{"formula": "(N2S3)(AsF6)2", "sg": "P1", "xc": "r2SCAN+D4", "unit-cell volume (Z = 1) [Å³]": 268.1, "volume per atom [Å³]": 14.11}
{"formula": "K2Rb2SSe", "sg": "P4mm", "xc": "DFT-LDA", "unit-cell volume [Å³]": 195.0, "number of formula units Z": 1}
{"formula": "TiCu3Ni2", "sg": "R3m", "xc": "EAM (force field)", "unit-cell volume (hexagonal axes, 18 atoms) [Å³]": 229.4}
{"formula": "Cs3Rb2VF9", "sg": "P-1", "xc": "r2SCAN+U", "unit-cell volume [Å³]": 326.8, "number of atoms in the cell": 15}
{"formula": "SnGe2F8", "sg": "C2/m", "xc": "r2SCAN+rVV10", "unit-cell volume [Å³]": 324.9, "number of formula units Z": 2}
{"formula": "RbTl2F3", "sg": "C2/c", "xc": "r2SCAN+rVV10", "unit-cell volume [Å³]": 591.8, "number of atoms in the cell": 24}
{"formula": "Mn6PbO8", "sg": "Fm-3m", "xc": "PBE+U", "unit-cell volume (60 atoms) [Å³]": 950.4}
{"formula": "PbF2 (plumbous fluoride)", "sg": "P-62c", "xc": "GGA-PBEsol", "unit-cell volume [Å³]": 284.4, "number of atoms in the cell": 18}
{"formula": "ZrRu", "sg": "Cmcm", "xc": "GGA-PBEsol", "unit-cell volume [Å³]": 275.1, "number of atoms in the cell": 16, "volume per atom [Å³]": 17.20}
{"formula": "Zn4SiN4", "sg": "Pbca", "xc": "r²SCAN", "unit-cell volume (Z = 8) [Å³]": 830.2}
{"formula": "In3SbTe2", "sg": "C2/m", "xc": "r²SCAN", "unit-cell volume (Z = 2) [Å³]": 352.5, "volume per atom [Å³]": 29.37}
{"formula": "K5AuSb2", "sg": "R-3m", "xc": "GGA-PBE", "unit-cell volume (hexagonal axes, 24 atoms) [Å³]": 897.0}
{"formula": "CsBiSTe", "sg": "R3m", "xc": "r²SCAN", "unit-cell volume (hexagonal axes) [Å³]": 429.4, "number of formula units Z": 3}
{"formula": "TiW4", "sg": "I4/m", "xc": "DFT-LDA", "unit-cell volume (Z = 2) [Å³]": 152.9, "volume per atom [Å³]": 15.29}
{"formula": "YPd3Ge", "sg": "P4mm", "xc": "GGA-PBE", "unit-cell volume (5 atoms) [Å³]": 93.05}
{"formula": "Mg2Y3Lu", "sg": "P4/mmm", "xc": "r²SCAN", "unit-cell volume (6 atoms) [Å³]": 174.3}